Computed values

formula, space group, theory, remark, result
SnSe, Fmm2, vdW-DF3-opt2, doubtful, density of states N(E) averaged over approximately EF ± 0.2 eV 0.088 states/eV per atom
Ho2NBrCl2, C2/m, r2SCAN+rVV10 shifted to the HSE06 gap, 4f levels left out, lowest photon energy with direct absorption coefficient α_dir ≥ 1 μm⁻¹ 3.62 eV; calculated absorption onset relative to the band gap 0.77 eV; lowest photon energy with direct absorption coefficient α_dir ≥ 10 μm⁻¹ 4.45 eV; direct absorption coefficient at 589 nm 0.00 per μm; maximum theoretical PV efficiency for a 0.5-micrometer-thick absorber (direct absorption only) 0.6 %
Ta3GaB2, P63/mmc, r²SCAN, -, resistivity–mean free path product along the worst axis 25.6 ×10⁻¹⁶ Ω m²
HoCuPb, P6_3/mmc, r²SCAN, -, ratio of absorption cross-section to particle volume for a small sphere suspended in water at wavelengths of 400 to 700 nm 17 μm²/μm³; ratio of absorption cross-section to particle volume for a small sphere suspended in water at wavelengths of 700 to 1350 nm 4.3 μm²/μm³
Au14ZnGa, Cmmm, r²SCAN, -, unscreened Drude plasma energy 7.10 eV; minimum unscreened plasma energy over polarizations 6.98 eV; Q_LSP (−ε′/ε″) at 633 nm 2.4; solar absorptance at zero transmittance 22 %; visible light transmittance of a 10 nm film 49 %; width of the photon-energy range with hyperbolic dispersion 0.00 eV
WPd6Au, P4/mmm, r²SCAN, -, bulk modulus B0 200 GPa
Fe3Al2Si3O12, Cc, r2SCAN+U and HSE06, signs depend on the cell's orientation, piezoelectric strain tensor component d31 -0.1 pC/N; piezoelectric strain tensor component d32 0.2 pC/N; piezoelectric strain tensor component d33 0.3 pC/N; piezoelectric strain tensor component d35 0.8 pC/N
Sc3In2Al, P4/mmm, MACE-MPA-0 (machine-learned potential), without LO-TO splitting, highest-frequency Γ mode without LO–TO splitting 270 cm⁻¹